Computed values

At the r²SCAN+rVV10 shifted to the HSE06 gap level, orthorhombic Tl3KBr4 (Cmmm, #65) shows a long-wavelength limit of the optical refractive index n∞ of 2.06, an electronic contribution to the dielectric constant of 4.23, a n at 589 nm of 2.16, a double refraction at long wavelengths of 0.005, a 589 nm birefringence of 0.006 and an Abbe value of 14. At the r²SCAN+rVV10 shifted to the HSE06 gap level, monoclinic CePbRb2Se4 (P2/m, #10) shows a long-wavelength limit of the optical refractive index n∞ of 2.56, an electronic contribution to the dielectric constant of 6.57, a n at 589 nm of 2.81, a double refraction at long wavelengths of 0.395, a 589 nm birefringence of 0.406 and a threshold energy for direct absorption of 1 per micrometer of 1.58 eV. According to r²SCAN shifted to the HSE06 gap + spin-orbit coupling, trigonal NaCsTeCl6 (P312, #149) has a long-wavelength limit of the optical refractive index n∞ of 1.84, an electronic contribution to the dielectric constant of 3.39, a n at 589 nm of 1.93, a double refraction at long wavelengths of 0.004, a 589 nm birefringence of 0.002 and an Abbe value of 11. According to r²SCAN+U shifted to the HSE06 gap, trigonal NpFePbO6 (P-31c, #163) has a long-wavelength limit of the optical refractive index n∞ of 2.36, an electronic contribution to the dielectric constant of 5.55, a n at 589 nm of 2.68, a double refraction at long wavelengths of 0.121, a 589 nm birefringence of 0.240 and a threshold energy for direct absorption of 1 per micrometer of 2.08 eV. At the r²SCAN shifted to the HSE06 gap level, monoclinic ScAgSrSe3 (P21/m, #11) shows a long-wavelength limit of the optical refractive index n∞ of 2.66, an electronic contribution to the dielectric constant of 7.06, a n at 589 nm of 2.97, a double refraction at long wavelengths of 0.066, a 589 nm birefringence of 0.162 and a threshold energy for direct absorption of 1 per micrometer of 2.13 eV. According to r²SCAN shifted to the HSE06 gap, trigonal Ba2H3Br (P-3m1, #164) has a long-wavelength limit of the optical refractive index n∞ of 1.97, an electronic contribution to the dielectric constant of 3.88, a n at 589 nm of 2.05, a double refraction at long wavelengths of 0.057, a 589 nm birefringence of 0.079 and an Abbe value of 16. At the r²SCAN shifted to the HSE06 gap level, CaYAgS3 (Cmcm) shows a long-wavelength limit of the optical refractive index n∞ of 2.46, an electronic contribution to the dielectric constant of 6.03, a n at 589 nm of 2.61, a double refraction at long wavelengths of 0.041, a 589 nm birefringence of 0.045 and an Abbe value of 12. According to r²SCAN+rVV10 shifted to the HSE06 gap, rhombohedral AcLiNI (R3m, #160) has a long-wavelength limit of the optical refractive index n∞ of 2.29, an electronic contribution to the dielectric constant of 5.23, a n at 589 nm of 2.42, a double refraction at long wavelengths of 0.210, a 589 nm birefringence of 0.263 and a threshold energy for direct absorption of 1 per micrometer of 3.14 eV. At the r²SCAN shifted to the HSE06 gap level, rhombohedral Cr3Al2CuSe8 (R3m, #160) shows a long-wavelength limit of the optical refractive index n∞ of 3.04, an electronic contribution to the dielectric constant of 9.23, a n at 589 nm of 3.93, a double refraction at long wavelengths of 0.017, a 589 nm birefringence of 0.758 and a threshold energy for direct absorption of 1 per micrometer of 1.81 eV. According to r²SCAN+rVV10 shifted to the HSE06 gap, monoclinic GeVTe6 (C2/m, #12) has a long-wavelength limit of the optical refractive index n∞ of 4.93, an electronic contribution to the dielectric constant of 24.3, a n at 589 nm of 3.89, a double refraction at long wavelengths of 2.285, a 589 nm birefringence of 0.035 and a threshold energy for direct absorption of 1 per micrometer of 0.81 eV. At the r²SCAN shifted to the HSE06 gap level, tetragonal InFrH4 (I41/amd, #141) shows a long-wavelength limit of the optical refractive index n∞ of 1.71, an electronic contribution to the dielectric constant of 2.91, a n at 589 nm of 1.74, a double refraction at long wavelengths of 0.006, a 589 nm birefringence of 0.007 and an Abbe value of 28. According to r²SCAN+rVV10 shifted to the HSE06 gap, Cs2Nd2PaSe6 (C2/m) has a long-wavelength limit of the optical refractive index n∞ of 2.17, an electronic contribution to the dielectric constant of 4.70, a n at 589 nm of 2.40, a double refraction at long wavelengths of 0.154, a 589 nm birefringence of 0.356 and a threshold energy for direct absorption of 1 per micrometer of 2.08 eV. At the r²SCAN shifted to the HSE06 gap level, La2SiO4(CO3) (P-1) shows a long-wavelength limit of the optical refractive index n∞ of 1.80, an electronic contribution to the dielectric constant of 3.23, a n at 589 nm of 1.82, a double refraction at long wavelengths of 0.084, a 589 nm birefringence of 0.088 and an Abbe value of 58. At the r²SCAN+rVV10 shifted to the HSE06 gap level, Cs2RbSn2Br7 (I4/mmm) shows a long-wavelength limit of the optical refractive index n∞ of 2.22, an electronic contribution to the dielectric constant of 4.94, a n at 589 nm of 2.46, a double refraction at long wavelengths of 0.259, a 589 nm birefringence of 0.236 and a threshold energy for direct absorption of 1 per micrometer of 1.34 eV. At the r²SCAN shifted to the HSE06 gap level, monoclinic Y3CmS6 (P21/m, #11) shows a long-wavelength limit of the optical refractive index n∞ of 2.51, an electronic contribution to the dielectric constant of 6.30, a n at 589 nm of 2.69, a double refraction at long wavelengths of 0.027, a 589 nm birefringence of 0.033 and a threshold energy for direct absorption of 1 per micrometer of 2.55 eV. According to r²SCAN+U shifted to the HSE06 gap, rhombohedral Ta3WP6O24 (R3, #146) has a long-wavelength limit of the optical refractive index n∞ of 1.84, an electronic contribution to the dielectric constant of 3.39, a n at 589 nm of 1.76, a double refraction at long wavelengths of 0.004, a 589 nm birefringence of 0.016 and a threshold energy for direct absorption of 1 per micrometer of 1.53 eV.